First-principles data

Crystal; Symmetry; Functional; Result
WMo2IrO8; P2/m; DFT (r2SCAN); "volume of the conventional unit cell (Z = 1) 133.2 Å³; volume per atom 11.10 Å³"
rhombohedral NaLiNb2O6; R3, No. 146; MACE-MPA-0 (machine-learned potential); "unit cell volume (hexagonal axes) 359.7 Å³; number of formula units Z 3; volume per atom 11.99 Å³"